r²SCAN+rVV10 run on Ge2SiS6 (space group Ibam) finished: conventional cell volume = 842.4 Å³, number of formula units Z = 4, volume per atom = 23.40 Å³
AM05 run on hexagonal IrPb (space group P6₃/mmc) finished: conventional cell volume (4 atoms) = 82.16 Å³
PET-MAD-S 1.6 (machine-learned potential) run on orthorhombic Hf₃NbCN₂ (space group Imm2) finished: conventional cell volume = 184.0 Å³, number of atoms in the cell = 14
OFR2 run on Sc2Te2Se (space group Cc) finished: conventional cell volume = 551.8 Å³, number of formula units Z = 4
PBEsol run on B2 AlIr finished: conventional cell volume (Z = 1) = 26.72 Å³, volume per atom = 13.36 Å³
PBEsol+D3(BJ) run on tetragonal Cs₂Ba₂PAs (space group P4mm) finished: conventional cell volume = 234.4 Å³, number of formula units Z = 1
GAM run on rhombohedral InBiTe₂ (space group R-3m) finished: conventional cell volume (hexagonal axes, Z = 3) = 467.5 Å³
r²SCAN+rVV10 run on ScRuC2 (space group P4/nmm) finished: conventional cell volume = 92.76 Å³, number of atoms in the cell = 8
r2SCAN run on monoclinic ordered Co₃Al₁.₅Ga₂.₅ (space group Pm) finished: conventional cell volume = 177.5 Å³, number of atoms in the cell = 14, volume per atom = 12.68 Å³
HSE06 run on orthorhombic NbWRu₂Ni₂ (space group Imm2) finished: conventional cell volume = 162.7 Å³, number of formula units Z = 2
AM05 run on orthorhombic Ca₃Cu₂O₅ (space group Immm) finished: conventional cell volume (Z = 2) = 242.5 Å³
r²SCAN+rVV10 run on tetragonal Ta₂CrB₂ (space group P4/mbm) finished: conventional cell volume (10 atoms) = 112.2 Å³
r2SCAN run on tetragonal ScCo₂RhC (space group P4/mmm) finished: conventional cell volume = 60.30 Å³, number of formula units Z = 1, volume per atom = 12.06 Å³
r2SCAN run on NaCoP (space group P4/nmm) finished: conventional cell volume = 94.44 Å³, number of formula units Z = 2
r2SCAN run on tetragonal Fe₂Co (space group I4/mmm) finished: conventional cell volume = 69.12 Å³, number of atoms in the cell = 6
vdW-DF-cx run on trigonal LaZrSbO₆ (space group P312) finished: conventional cell volume = 132.6 Å³, number of atoms in the cell = 9
PET-OMAD-S (machine-learned potential) run on orthorhombic ordered In₀.₇₅Al₀.₂₅As₀.₇₅P₀.₂₅ (space group Pmm2) finished: conventional cell volume = 208.1 Å³, number of atoms in the cell = 8
r²SCAN+rVV10 run on WRh3 (space group P63/mmc) finished: conventional cell volume = 111.4 Å³, number of formula units Z = 2, volume per atom = 13.92 Å³
r2SCAN run on hexagonal KLiCdH₄ (space group P6₃) finished: conventional cell volume (Z = 2) = 224.4 Å³
PBEsol run on orthorhombic ZnSiN₂ (space group Pna2₁) finished: conventional cell volume (Z = 4) = 164.5 Å³, volume per atom = 10.28 Å³
PBE run on trigonal Al₃NPAs (space group P3m1) finished: conventional cell volume (6 atoms) = 107.9 Å³, volume per atom = 17.98 Å³
vdW-DF-cx run on Ca2PdH4 (space group I4/mmm) finished: conventional cell volume = 168.5 Å³, number of atoms in the cell = 14, volume per atom = 12.04 Å³
PBE run on TiPtCuAl3 (space group Amm2) finished: conventional cell volume = 177.7 Å³, number of formula units Z = 2
BLYP run on tetragonal TbPO₄ finished: conventional cell volume = 306.0 Å³, number of atoms in the cell = 24, volume per atom = 12.75 Å³
r2SCAN run on AlTi3S6 (space group P-1) finished: conventional cell volume (Z = 1) = 179.2 Å³
r2SCAN run on cubic CaLaMgZn (space group F-43m) finished: conventional cell volume (Z = 4) = 451.0 Å³
rVV10 run on tetragonal PbSrTi₂O₆ (space group P4mm) finished: conventional cell volume (Z = 1) = 125.7 Å³
r2SCAN run on tetragonal BaPdPtIn₂ (space group P4/nmm) finished: conventional cell volume = 245.8 Å³, number of formula units Z = 2
PBE run on rhombohedral Mn₃TeO₆ (space group R-3) (remark: not the ground state) finished: conventional cell volume (hexagonal axes, 60 atoms) = 750.6 Å³
PBEsol run on trigonal TaSi₂C₃ (space group P3m1) finished: conventional cell volume = 69.32 Å³, number of atoms in the cell = 6
HSE06 run on cubic Nb₃Pd (space group Pm-3n) finished: conventional cell volume = 137.2 Å³, number of atoms in the cell = 8
r2SCAN run on tetragonal Sr₂Mg₄Au₃Zn (space group P-4m2) finished: conventional cell volume = 239.3 Å³, number of atoms in the cell = 10